NdAl3Br12 in P3_121
functional: r²SCAN+rVV10
nearest neighbours (Al–Br): 2.25 Å
nearest neighbours (Nd–Br): 2.95 Å

SrSe2 in Pnma
functional: r²SCAN+rVV10
nearest neighbours (Se–Se): 2.64 Å
nearest neighbours (Sr–Se): 3.11 Å

Ba2SiP2 in P21/c
functional: r²SCAN+rVV10
nearest neighbours (Si–P): 2.20 Å
nearest neighbours (Ba–P): 3.21 Å

TaFeNi14 in P4/mmm
functional: DFT (r2SCAN)
nearest neighbours (Ni–Ni): 2.45 Å
nearest neighbours (Fe–Ni): 2.50 Å
nearest neighbours (Ta–Ni): 2.50 Å

Cs6Br2ClF3 in C2/m
functional: r²SCAN+rVV10
nearest neighbours (Cs–F): 3.00 Å
nearest neighbours (Cs–Cl): 3.43 Å
nearest neighbours (Cs–Br): 3.49 Å

NaAgCaBr4 in Imma
functional: r²SCAN+rVV10
nearest neighbours (Ag–Br): 2.65 Å
nearest neighbours (Ca–Br): 2.86 Å
nearest neighbours (Na–Br): 2.88 Å

PtCuAg in I4mm
functional: DFT (r2SCAN)
nearest neighbours (Pt–Cu): 2.59 Å
nearest neighbours (Cu–Ag): 2.70 Å

Tl2CdBr2F2 in I4/mmm
functional: r²SCAN+rVV10
nearest neighbours (Cd–F): 2.28 Å
nearest neighbours (Cd–Br): 2.71 Å
nearest neighbours (Tl–F): 3.00 Å

NbWSi4 in C2/m
functional: DFT (r2SCAN)
nearest neighbours (Si–Si): 2.63 Å
nearest neighbours (W–Si): 2.63 Å
nearest neighbours (Nb–Si): 2.67 Å

YNbGe in I4/mmm
functional: DFT (r2SCAN)
nearest neighbours (Nb–Ge): 2.80 Å
nearest neighbours (Y–Ge): 2.94 Å

Ba4GeP in P4/mmm
functional: DFT (r2SCAN)
nearest neighbours (Ba–P): 3.37 Å
nearest neighbours (Ba–Ge): 3.43 Å

Ag3VS4 in C2/c
functional: DFT (r2SCAN)
nearest neighbours (V–S): 2.13 Å
nearest neighbours (Ag–S): 2.42 Å

Cs3TmAc2Se6 in C2/m
functional: r²SCAN+rVV10
nearest neighbours (Tm–Se): 2.88 Å
nearest neighbours (Ac–Se): 3.11 Å
nearest neighbours (Cs–Se): 3.57 Å

Ga2VCl8 in C2/c
functional: r²SCAN+U+rVV10
nearest neighbours (Ga–Cl): 2.13 Å
nearest neighbours (V–Cl): 2.50 Å

RbLi(BH4)2 in Cmc2_1
functional: DFT (r2SCAN)
nearest neighbours (B–H): 1.22 Å
nearest neighbours (Li–H): 1.99 Å
nearest neighbours (Rb–H): 2.81 Å

TiCoIrPt in Pmmm
functional: DFT (r2SCAN)
nearest neighbours (Co–Pt): 2.67 Å
nearest neighbours (Ti–Ir): 2.67 Å

AgBOF2 in P2_1/c
functional: DFT (r2SCAN)
nearest neighbours (B–F): 1.42 Å
nearest neighbours (B–O): 1.43 Å
nearest neighbours (Ag–O): 2.29 Å
nearest neighbours (Ag–F): 2.43 Å

MoRh4Pt7 in P-1
functional: DFT (r2SCAN)
nearest neighbours (Mo–Pt): 2.72 Å
nearest neighbours (Pt–Pt): 2.72 Å
nearest neighbours (Rh–Pt): 2.72 Å

Hf2MnAu in P4/mmm
functional: DFT (r2SCAN)
nearest neighbours (Hf–Mn): 2.84 Å
nearest neighbours (Hf–Au): 2.95 Å

CaNiGa3 in I4mm
functional: DFT (r2SCAN)
nearest neighbours (Ni–Ga): 2.33 Å
nearest neighbours (Ca–Ga): 3.11 Å

C10H12O14Y2 in P-1
functional: r²SCAN+rVV10
nearest neighbours (H–O): 0.98 Å
nearest neighbours (H–C): 1.09 Å
nearest neighbours (C–O): 1.25 Å
nearest neighbours (Y–O): 2.22 Å

Na3Y2AcS6 in C2/m
functional: DFT (r2SCAN)
nearest neighbours (Y–S): 2.77 Å
nearest neighbours (Na–S): 2.85 Å
nearest neighbours (Ac–S): 2.95 Å

EuYbSn in P6_3/mmc
functional: DFT (r2SCAN)
nearest neighbours (Yb–Sn): 3.13 Å
nearest neighbours (Eu–Eu): 3.55 Å

Y2Ni4Al5 in Fmmm
functional: DFT (r2SCAN)
nearest neighbours (Ni–Al): 2.39 Å
nearest neighbours (Y–Ni): 2.98 Å

C16H11N4O3Re in P-1
functional: r²SCAN+rVV10
nearest neighbours (C–H): 1.08 Å
nearest neighbours (C–O): 1.16 Å
nearest neighbours (C–N): 1.33 Å
nearest neighbours (Re–C): 1.91 Å

LuBiV2O8 in I-4m2
functional: DFT (r2SCAN)
nearest neighbours (V–O): 1.71 Å
nearest neighbours (Lu–O): 2.29 Å
nearest neighbours (Bi–O): 2.34 Å

KZnRhF6 in Imma
functional: DFT (r2SCAN)
nearest neighbours (Zn–F): 1.94 Å
nearest neighbours (Rh–F): 1.98 Å
nearest neighbours (K–F): 2.73 Å

La4RhSi in C2/c
functional: DFT (r2SCAN)
nearest neighbours (La–Rh): 2.77 Å
nearest neighbours (La–Si): 3.17 Å

LaMg3Ag2 in P6/mmm
functional: DFT (r2SCAN)
nearest neighbours (Mg–Ag): 2.86 Å
nearest neighbours (La–Ag): 3.42 Å

Ga2O3 in P6_3/mmc
functional: DFT (r2SCAN)
nearest neighbours (Ga–O): 1.82 Å

Fe4CoIr5 in Pmmm
functional: DFT (r2SCAN)
nearest neighbours (Fe–Ir): 2.58 Å
nearest neighbours (Co–Ir): 2.59 Å

Na4Cr3USe8 in R-3m
functional: DFT (r2SCAN)
nearest neighbours (Cr–Se): 2.61 Å
nearest neighbours (U–Se): 2.81 Å
nearest neighbours (Na–Se): 2.85 Å